Within r2SCAN, Ca6Ag5Bi in Immm is found to have a mean atoms-in-molecules (AIM) charge on Ca of 1.35 e, a mean atoms-in-molecules (AIM) charge on Ag of -1.28 e and a mean atoms-in-molecules (AIM) charge on Bi of -1.69 e.
cubic CeRh3B in Pm-3m, no. 221 was studied in PBEsol, where its formation enthalpy equals -0.73 eV per atom.